First-principles data

With DFT (r2SCAN), we obtain for IrV in Cmcm a mean interband ε2 from 800 to 2500 nm of 44. Calculations on AuCTi2 in R-3m with DFT (r2SCAN) yield a mean interband ε2 from 800 to 2500 nm of 49. With DFT (r2SCAN), we obtain for Co3Pd in I4/mmm a mean interband ε2 from 800 to 2500 nm of 38. Calculations on MnP-type rhodium monoarsenide with DFT (r2SCAN) yield a mean interband ε2 from 800 to 2500 nm of 27.